DFT results

r2SCAN meta-GGA gives MgTi4N5 in I4/m an energy released on reaction with solid Cu of 0.00 eV per Cu atom and a first-step copper uptake by weight of starting material of 0.0 %.